First-principles data

Compound  Symmetry  Theory  Mean interband ε2 from 800 to 2500 nm
CaPdAu6  P4/mmm, #123  r²SCAN  32